Simulation summary

formula	symmetry	case	functional	remark	result	experiment
Cd4 Se5 Te1 Zn2	P3m1	-	r²SCAN	-	lattice parameter along the a axis 4.265 Å; unit-cell edge length c 21.19 Å; ρ_calc 5.487 g/cm³; ⟨dNN⟩ 2.597 Å	-
ordered In0.875Ga0.125P	F-43m	P 2p core level, reference: CoP, in space group 62	r²SCAN	-	binding energy relative to the valence band maximum 127.67 eV; binding energy shift ΔEB -1.83 eV; initial-state contribution to the core-level shift -2.16 eV; core-hole screening contribution to the binding energy shift 0.33 eV	-
RbTl2ZnBr5	I4/mcm	-	r2SCAN+rVV10	-	electric field gradient Vzz at Zn -1.18 ×10²¹ V/m²; Zn-site field-gradient asymmetry parameter 0.00; abs(CQ) for Zn 3.48 MHz; maximum zinc nuclear quadrupole resonance (NQR) frequency 1.04 MHz	-
YSi deposited on Ga2AsSb (001)	-	-	r²SCAN	-	energy per unit interface area -0.0300 J/m²	-
SrAu2 intermetallic	Fd-3m	-	DFT-LDA	-	ΔEf -0.63 eV per atom	-
non-crystalline C:H (61 at.% C and 39 at.% H, 1.629 g/cm3)	-	-	r2SCAN+rVV10	a learned potential made the glass; this method failed its lab check; its conductivities tend to be low	Allen-Feldman thermal conductivity at 300 K 0.863 W/m-K; coefficient of thermal diffusivity at 300 K 0.520 mm²/s	-
zirconium titanium oxide ZrTi2O6	Cm	at p = 5 GPa	GGA-PBEsol	-	lowest zone-center optical phonon frequency (negative if imaginary) 117.5 cm⁻¹; orientationally averaged electronic relative permittivity εr,∞ 5.947; mean long-wavelength refractive index 2.439	-
Cd1 Li1 P1 Te4	I-4	-0.8% uniaxial strain parallel to [110]	DFT-LDA	-	volume per atom 30.6 Å³/atom	-
Ba2Pd4AuSn3	P-4m2	-	r²SCAN	-	worst-axis resistivity scaling figure of merit ρ0 × λ 38.7 ×10⁻¹⁶ Ω m²	-
(001) Ge1 Mg2 O4 surface	Fddd	film thickness 10.8 Å	vdW-DF2	doubtful: it includes the strain energy of another functional's geometry	surface energy 1.11 J/m²	-
CaAl2O4	P21/c	Mg on Al's site, site 4e at 0.3 0.1 0.89	r2SCAN with HSE06 band edges	-	ZPL (e⁻ capture at q = 0) 4.67 eV; structural relaxation energy after a defect of charge 0 captures an electron 1.68 eV; average phonon energy for electron capture in charge state 0 62 meV; lower bound to the Huang-Rhys S factor for electron capture at a centre in charge state 0 27.0; classical electron capture barrier ΔEb (initial charge 0) 1.33 eV; luminescence peak if a centre of charge 0 captures an electron radiatively 2.99 eV	-
fcc Ti	-	-	GFN1-xTB (tight binding)	-	polycrystalline shear modulus in the Voigt-Reuss-Hill approximation 60.70 GPa; isotropic Young's modulus in the Voigt–Reuss–Hill (VRH) scheme 160.7 GPa; second-order elastic constant C11 220.3 GPa; second-order elastic constant C12 117.5 GPa; second-order elastic constant C44 67.86 GPa; ν_VRH 0.324	Ti (alpha, hcp, P63/mmc): Poisson's ratio 0.33 (commercially pure); Ti (phase not stated): shear modulus 44 GPa (298 K, from measured Young's modulus and Poisson's ratio, impulse excitation); Ti (α, P63/mmc): Young's modulus 105 GPa (commercially pure)
Hf3Pd3Al2	Cmcm	-	r²SCAN	-	ρ_calc 10.61 g/cm³; decomposition energy (negative if stable) 113 meV per atom; E_coh per atom 5.46 eV per atom; total DOS at the Fermi energy 0.71 per eV per atom	-
As1 Na3 S4	P-421c	-	r2SCAN shifted to the HSE06 gap	-	theoretical excess of the optical onset over the energy gap 0.91 eV; direct-transition absorption onset at α = 10 × 10⁴ cm⁻¹ 4.09 eV; absorption coefficient at 589 nm from direct transitions 0.00 per μm; ideal solar cell efficiency for a 0.5 μm thick absorber with direct absorption only 1.2 %	-
Po1 Rh1 Sc1	F-43m	-	HSE	-	theoretical electronic band gap 0.00 eV	-
cubic Lu2Ge2O7	-	-	r²SCAN	-	Fröhlich polaron constant α of conduction electrons 1.60; electron polaron binding energy 110 meV; polaron-renormalized electron effective mass 0.45 m₀; mean energy of the longitudinal polar phonons 67 meV	-
cesium osmium oxide Cs3OsO5	Cmcm	189Os Mössbauer spectrum	r²SCAN	-	Os isomer shift relative to a ¹⁸⁹Ir source -2.21 mm/s	-
lanthanum gallium germanide La3Ga4Ge	I4/mcm	-	r²SCAN	-	volume per atom 24.9 Å³/atom	-
GdMn12 intermetallic	Imm2	-	r²SCAN	-	largest spin magnetic moment in an atom-centered sphere 7.13 Bohr magnetons	-
rubidium potassium titanium chloride RbK2TiCl6	R-3	-	HISS	-	theoretical electronic band gap 4.20 eV	-
GeSiC2	R3m	-1% uniaxial strain along [0001]	SOGGA11	-	E_strained − E_unstrained 1.711 meV per atom; tension-positive uniaxial stress -4.680 GPa	-
CaHfZnSb3	P21/m	-	r2SCAN+rVV10	-	L* value 71; a* value 0.00; yellowness (b*) -1; CIELAB chroma C* 1	-
As1 Au2 Na4 P1	Amm2	-	r²SCAN	-	Eg (r2SCAN, no SOC) 0.55 eV	-
yttrium palladium oxide YPd6O8	Fm-3m	-	r²SCAN	-	unscreened free-carrier plasma energy ħω_p 1.32 eV; solar absorptance of an opaque sample 73 %; luminous transmittance T_lum for a 10 nm thin film 49 %; interband ε2 averaged over 800–2500 nm 1.5	-
Y2S3	C2/m	-	r2SCAN+rVV10	-	DOS effective mass md* of the conduction band 0.70 m₀; effective conduction band density of states (300 K) 1.5e+19 cm^-3; energy separation to the next conduction band 0.71 eV; hole mass 1.0 m₀; hole DOS mass mdh 1.3 m₀; effective density of states at the valence band edge at 300 K 3.5e+19 cm^-3	-
lithium lutetium bromide Li3LuBr6	R3	-	GGA-PBEsol	without LO-TO splitting	ω_max(Γ) 274 cm⁻¹	-
InAl3As4	P-43m	In 3d core level, reference: indium, in space group 139	r²SCAN	-	binding energy relative to the valence band maximum 443.63 eV; binding energy shift ΔEB -0.27 eV; initial-state contribution to the core-level shift -0.86 eV; core-hole screening contribution to the binding energy shift 0.59 eV	-
yttrium bismuth selenide YBiSe3	P21/m	Y vacancy	r2SCAN+rVV10 with HSE06 band edges	further charges may be stable	ZPL (e⁻ capture at q = +1) 1.00 eV; structural relaxation energy after a defect of charge +1 captures an electron 0.87 eV; average phonon energy for electron capture in charge state +1 13 meV; lower bound to the Huang-Rhys S factor for electron capture at a centre in charge state +1 69.0; classical electron capture barrier ΔEb (initial charge +1) 0.00 eV	-
strontium rhodium germanide SrRhGe2	Cmcm	-	isotropic Eliashberg theory in r2SCAN	-	r2SCAN-based critical temperature within the isotropic Migdal–Eliashberg formalism 3.2 K	-
O5 S1 Sn2	P-421c	-	r²SCAN	-	electric field gradient Vzz at S 1.50 ×10²¹ V/m²; S-site field-gradient asymmetry parameter 0.58; abs(CQ) for S 2.51 MHz; maximum sulfur nuclear quadrupole resonance (NQR) frequency 1.32 MHz	-
ErRhIn intermetallic	P-62m	-	r²SCAN	-	G-modulus 31.3 GPa; Young's modulus (Y) 85.9 GPa; Poisson ratio 0.37; ρ_calc 10.3 g/cm³; bulk modulus B 110 GPa; A^U 0.61	-
Cd2 Mg1 Se1 Te2	C2	-	DD-PBE0	-	theoretical smallest valence-to-conduction band gap at the same k-point 1.145 eV	-